Calculated properties

SrIr3Ga2 [P6/mmm, hexagonal] / optB86b-vdW / unit cell volume: 106.8 Å³ / number of formula units Z: 1
Zn4Ag3 [I4/mmm, tetragonal] / GGA-PBEsol / unit cell volume: 210.7 Å³ / number of atoms in the cell: 14
SrPt2Ge2 [I4/mmm, tetragonal] / r²SCAN / unit cell volume: 200.8 Å³ / number of formula units Z: 2
V3Ta2WC6 [P4mm, tetragonal] / GGA-PBEsol / unit cell volume: 118.5 Å³ / number of formula units Z: 1